Calculated properties

[r2SCAN meta-GGA] cubic Sr2FeH6 (Fm-3m): vibrational entropy at 50 K = 9.9 J/(mol K), vibrational entropy at 100 K = 36.9 J/(mol K), vibrational entropy at 200 K = 81.0 J/(mol K), vibrational entropy at 298 K = 117.9 J/(mol K), vibrational entropy at 600 K = 210.6 J/(mol K), vibrational entropy at 1000 K = 303.3 J/(mol K)
[PBEsol+DMFT] ordered W0.5Mo0.5Ge2, (110)-cut slab, around 9 angstroms thick, outermost molybdenum swapped out for titanium: electronic specific heat coefficient = 7.077 mJ/(mol K²)
[r2SCAN, harmonic, at constant volume] rhombohedral ordered ZnTe0.25Se0.75 (R3m): harmonic heat capacity at 298 K by r2SCAN = 47.6 J/(mol K)
[PBEsol+DMFT] tetragonal CoInSn4 (P4/mmm), at the lattice parameters of CoAuSn4: electronic specific heat coefficient = 8.124 mJ/(mol K²)
[PBEsol+DMFT] PtNiCuAl3 (P4mm): electronic specific heat coefficient = 4.206 mJ/(mol K²)
[PBEsol+DMFT] tetragonal Ru3Co2 (I4/mmm): electronic specific heat coefficient = 29.135 mJ/(mol K²)
[r2SCAN+U] NiSeO3·2H2O (P21/c): vibrational entropy at 50 K = 10 J/(mol K), vibrational entropy at 100 K = 40 J/(mol K), vibrational entropy at 200 K = 106 J/(mol K), vibrational entropy at 298 K = 161 J/(mol K), vibrational entropy at 600 K = 289 J/(mol K), vibrational entropy at 1000 K = 403 J/(mol K); vs experiment: standard entropy = 196.3 J/(mol K) for NiSeO3(H2O)2 (298.15 K, crystalline, derived from solubility product and formation enthalpy, uncertainty 22.3)
[r2SCAN meta-GGA] tetragonal SrPdCuGa2 (I-4m2): energy above the convex hull = 46 meV per atom, crystal binding energy relative to isolated atoms = 3.61 eV/atom, DOS(E_F) = 0.39 per eV per atom, unrenormalized Sommerfeld coefficient γ_0 = 4.65 mJ/(mol K²), calculated density = 6.70 g/cm3